DFT results

Task: estimate the DFT-r2SCAN result for half-Heusler YAuPb.
Answer: formation energy -0.82 eV/atom

Q: What does DFT-HSE06 give for Be on Ga's site next to Sn on Ga's site in zinc-blende GaAs in F-43m?
A: The binding energy (positive if they attract) (Be_Ga(-1) + Sn_Ga(+1) → Be_Ga–Sn_Ga(0)) is 0.31 eV.

Task: estimate the r2SCAN with HSE06 band edges result for the point defect Li_i in strontium nitrate (Sr(NO3)2) in #205 (remark: further charges may be stable).
Answer: transition level above valence band (+1/0) 4.26 eV and transition level below conduction band (+1/0) 1.62 eV

Q: What does r2SCAN+D4 give for GaAl3N3As in #6 (+1.6% axial strain in the [100] direction)?
A: The volume is 13.1 Å³/atom.

Task: estimate the r2SCAN+U result for Rb4U3Si4O17 in #12.
Answer: magnetic moment 0.00 μB/atom

Q: What does r2SCAN with HSE06 band edges give for the point defect Se_Sb in Ti2Pd2AlSb in #122 (under the most favorable growth conditions for the defect) (remark: further charges may be stable)?
A: The formation energy with Fermi level in mid gap is 1.56 eV.

Task: estimate the HSE06+D3 result for YLuCl2Br4 in #5 (under biaxial strain of +1.5% in the (001) plane, other dimensions fixed).
Answer: calculated smallest direct gap 5.535 eV, energy relative to the unstrained cell 2.031 meV/atom and mean in-plane stress, positive in tension 0.564 GPa

Task: estimate the DFT-r2SCAN result for TiCoPt2 in #123.
Answer: reflectance (450 nm) 63 %, reflectance (550 nm) 62 %, reflectance (633 nm) 63 % and reflectance (650 nm) 63 %